[SevenNet-0 (machine-learned potential)] tetragonal NaBaAgHfSe4 [I-4, no. 82]: average volume per atom = 30 Å³/atom
[r2SCAN with HSE06 band edges] monoclinic GaNbO4 [C2/m, no. 12], Mg_Ga defect: 0–0 transition energy for electron capture starting from charge state 0 = 4.25 eV, relaxation energy for electron capture in charge state 0 = 1.23 eV, mean energy of the phonons coupled to electron capture by a center of charge 0 = 69 meV, Huang–Rhys factor (lower bound) for electron capture in the 0 charge state = 17.9, classical barrier for electron capture by multiphonon emission at a center of charge 0 = 1.84 eV, luminescence peak if a centre of charge 0 captures an electron radiatively = 3.01 eV
[r2SCAN+rVV10 with HSE06 band edges] triclinic Sb2S3 [P-1, no. 2], Sb_S defect, site 2i at 0.28 0.43 0.61: ZPL for capture of a valence-band hole (initial charge state -1) = 1.28 eV, lattice relaxation energy for hole capture by the -1 charge state = 0.43 eV, mean phonon energy ħω for hole capture at q = -1 = 17 meV, lower bound on the HR factor for hole capture at charge -1 = 25.8, classical hole capture barrier from the configuration coordinate diagram (initial charge -1) = 0.43 eV, PL peak position for radiative hole capture by the -1 charge state = 0.86 eV
[HSE06] calcite-type AlBO3 [R-3c, no. 167]: calculated band gap = 8.0 eV
[PBEsol+DMFT at 600 K with a fixed double counting, paramagnetic] KTiTe2 [Cm], double counting: fixed, bands: pbesol, kelvin: 600: band gap of the paramagnetic state from DMFT = 0.0 eV, mass enhancement m*/m from DFT+DMFT = 1.86, γ per formula unit (DMFT) = 30.3 mJ/(mol K²), largest persistent on-site moment along one axis in the paramagnetic DMFT solution = 0.75 μ_B, largest DMFT instantaneous on-site magnetic moment (z component) = 1.68 μ_B
[r²SCAN] La4Ag3Au [Pmm2]: reflectivity at 450 nm = 41 %, reflectivity at 550 nm = 53 %, reflectivity at 633 nm = 65 %, reflectivity at 650 nm = 66 %
[r²SCAN] orthorhombic AmPN3 [C2221, no. 20]: mean atoms-in-molecules (AIM) charge on Am = 2.13 e, mean atoms-in-molecules (AIM) charge on P = 3.57 e, mean atoms-in-molecules (AIM) charge on N = -1.90 e
[r2SCAN + SOC] iridarsenite (IrAs2), mobile holes (h⁺) (remark: The undoped crystal's own electrons and holes change the coefficient by 10 μV/K or more up to 10¹⁸ per cm³ at 900 K, and the second set's often at heavier doping and lower temperature too. Those values hang on the gap, and on giving electrons and holes the same relaxation time. r2SCAN usually makes a gap too narrow. HSE06 gives these bands a gap of 1.28 eV): S (600 K, doping 1e+18 cm⁻³) = 659 μV/K, S (600 K, doping 1e+19 cm⁻³) = 463 μV/K, S (600 K, doping 1e+20 cm⁻³) = 278 μV/K, S (600 K, doping 1e+21 cm⁻³) = 128 μV/K
[r2SCAN+rVV10] triclinic C22H32N2NiO10 [P1, no. 1]: mh at 16° to [100] = 13 m0, hole mass mh at 16 degrees from [01−1] = 24 m0, hole mass mh at 18° off the b-axis = 40 m0
[r²SCAN] Au2InSb [Pm]: volume-normalized absorption cross section of a small nanosphere in water (400–700 nm) = 9.5 μm²/μm³, volume-normalized absorption cross section of a small nanosphere in water (700–1350 nm) = 2.1 μm²/μm³
[r2SCAN+DMFT at 600 K with a fixed double counting] cubic Ti2FePd [Fm-3m, no. 225], double counting: fixed, bands: r2scan, kelvin: 600: relative DMFT spectral weight of the magnetic ions at the poorer gap edge (taken as 0 for no gap or a gap set by a wide band) = 0.00 %
[r²SCAN] monoclinic La2Rh2Sn [C2/c, no. 15]: average volume per atom = 24 Å³/atom